Computed values

r²SCAN run on SrGa2S4 (Ama2) finished: mean atomic volume = 23.8 Å³/atom
HSE run on BaSrSn (F-43m) finished: computed smallest direct band-gap energy Eg,dir = 0.71 eV, computed band gap including spin-orbit coupling = 0.66 eV, computed minimum direct band gap with spin-orbit coupling = 0.66 eV
r²SCAN run on La8NiAu2 (C2/m) finished: mean Bader atomic volume of lanthanum = 28.8 Å^3, mean Bader atomic volume of nickel = 29.4 Å^3, mean Bader atomic volume of gold = 35.3 Å^3
GGA-PBEsol run on Hf4BN2 (Cmcm), point defect V_{Hf}^0 (next to 2 B and 3 N), pure-element reservoirs, 42-atom supercell finished: E_f = 3.90 eV
r²SCAN run on LaIrAuSn2 (P2_1/m) finished: DOS(EF) (with SOC) = 0.49 per eV per atom
r²SCAN run on AuSiF6 (P-1) finished: formation enthalpy = -2.45 eV/atom
r²SCAN run on MnP-type platinum monogermanide (Pnma) finished: ε1 at 633 nm = 7.7, imaginary permittivity ε″ at 633 nm = 18
the RPA on two polymorphs (on r2SCAN's orbitals) run on Zr3TaC4 (Pm-3m) finished: E_RPA − E_RPA(other polymorph) = 37 meV per atom
PBEsol+DMFT run on B11 TiAu(100), film thickness 5.0 Å finished: long-time d-shell moment in the paramagnet (maximum over sites) = 0.680 μ_B, largest unscreened (instantaneous) d-shell local moment = 1.794 μ_B, effective mass enhancement = 1.481
r2SCAN+rVV10 run on Cr4AgZnTe4Se4 (Imm2) (remark: doubtful: it includes the strain energy of another functional's geometry) finished: excess enthalpy over a mechanical mixture of F-43m Cr4AgZnTe8 and F-43m Cr4AgZnSe8 = 19.33 meV per atom
r²SCAN run on Y3As2 (R-3m) finished: mean atomic volume = 28.0 Å³/atom
r2SCAN+rVV10 run on amorphous Sb0.48Se0.47Ge0.05 (remark: a learned potential made the glass) finished: specific heat capacity in the harmonic approximation at 500 K = 0.248 J/g·K, specific heat capacity in the harmonic approximation at 600 K = 0.249 J/g·K